DFT results

r2SCAN with HSE06 band edges run on Mg3HgO4 [Cmmm], interstitial Hg, in equilibrium with the phases into which the crystal would decompose (remark: further charges may be stable) finished: defect formation energy at mid-gap = 5.81 eV
r²SCAN run on LaMg2MnN4 [Pmn21] finished: ⟨q_Bader⟩(La) = 1.88 e, ⟨q_Bader⟩(Mg) = 1.69 e, ⟨q_Bader⟩(Mn) = 1.61 e, ⟨q_Bader⟩(N) = -1.72 e